DFT results

With r2SCAN, we obtain for copper(I) phosphide [#164] a unit cell volume of 99.60 Å³ and a number of formula units Z of 2.
Calculations on Si2CO6 [#14] with r²SCAN+rVV10 yield a cell volume V (Z = 4) of 491.0 Å³.
With MACE-MPA-0 (machine-learned potential), we obtain for TbOF [#129] a unit cell volume (Z = 2) of 72.29 Å³.
Calculations on Sc3CdC [#221] with PBE yield a unit cell volume (5 atoms) of 95.38 Å³ and a volume per atom of 19.08 Å³.
With r²SCAN+SOC, we obtain for RuIr3 [#139] a volume of the conventional unit cell (8 atoms) of 112.2 Å³.
Calculations on YHfIr2Al [#119] with r²SCAN+rVV10 yield a volume of the unit cell of 195.0 Å³ and a number of atoms in the cell of 10.
Calculations on La4O5Se [P-3m1] with r2SCAN yield a unit cell volume (Z = 1) of 184.8 Å³.
With PBE, we obtain for B1 rubidium fluoride a volume of the conventional unit cell of 189.3 Å³ and a number of atoms in the cell of 8.